Computed values

According to r²SCAN+rVV10, CsKPdBr4 (cesium potassium palladium bromide) [Pmmm] has an elastic stiffness constant C44 of 5.3 GPa, an elastic stiffness constant C55 of 8.6 GPa and an elastic stiffness constant C66 of 7.2 GPa.